With HSE06, we obtain for Rb₂Pa₂S₅ in Cmce a calculated lowest direct bandgap of 0.77 eV.
Calculations on CrP₂O₆ in C2/c with HSE06 yield a calculated lowest direct bandgap of 4.22 eV.
Calculations on CePO₄ in P6₂22 with HSE06 yield a calculated lowest direct bandgap of 4.74 eV.
With HSE06, we obtain for K₃Tb₂DySe₆ in C2/m (remark: 4f levels left out) a calculated lowest direct bandgap of 3.22 eV.